formula & space group & method & result \\
\hline
Sc$_5$Ge$_4$ & C2/m, monoclinic & DFT (r2SCAN) & spontaneous magnetization 0.066 T; degree of spin polarisation at the Fermi energy 14 % \\
ScNiRbCl$_6$ & P312, trigonal & r²SCAN+U+rVV10 & spontaneous magnetization 0.092 T \\
Cu$_2$Mg$_2$Sc$_3$ & Cmmm, orthorhombic & DFT (r2SCAN) & spontaneous magnetization 0.042 T; degree of spin polarisation at the Fermi energy 11 % \\
AcNiF6 & C2/m & r²SCAN+U & spontaneous magnetization 0.12 T \\
quadruple perovskite Mn$_7$BiO$_{12}$ & Cm, monoclinic & DFT (r2SCAN) & spontaneous magnetization 1.58 T; degree of spin polarisation at the Fermi energy 100 % \\
U$_2$PaNa$_2$Se$_6$ & C2/m, monoclinic & r²SCAN+rVV10 & spontaneous magnetization 0.26 T \\
Cu$_3$Na$_4$KCl$_{12}$ & Im$\bar{3}$, cubic & DFT (r2SCAN) & spontaneous magnetization 0.049 T; degree of spin polarisation at the Fermi energy 100 % \\
KRu$_2$P$_4$O$_{14}$ & P$\bar{1}$, triclinic & DFT (r2SCAN) & spontaneous magnetization 0.13 T; degree of spin polarisation at the Fermi energy -100 % \\
Ni3Pt5 & P4/mmm & DFT (r2SCAN) & spontaneous magnetization 0.49 T; degree of spin polarisation at the Fermi energy -58 % \\
NiSiF6·6H2O & R-3 & r²SCAN+U+rVV10 & spontaneous magnetization 0.11 T \\
LaY12Co6 & Im-3 & DFT (r2SCAN) & spontaneous magnetization 0.067 T; degree of spin polarisation at the Fermi energy 29 % \\
LiCr2SbO6 & R3 & r²SCAN+U & spontaneous magnetization 0.68 T \\
NpF$_3$ (neptunium trifluoride) & P6$_3$/mmc, hexagonal & DFT (r2SCAN) & spontaneous magnetization 0.87 T \\
perovskite RuPbO$_3$ & Pnma, orthorhombic & DFT (r2SCAN) & spontaneous magnetization 0.38 T; degree of spin polarisation at the Fermi energy -96 % \\
CeTl$_2$NaBr$_6$ & P2$_1$/c, monoclinic & r²SCAN+U & spontaneous magnetization 0.034 T \\
Pu$_2$CuSrN$_4$ & Cmcm, orthorhombic & DFT (r2SCAN) & spontaneous magnetization 0.70 T; degree of spin polarisation at the Fermi energy 100 % \\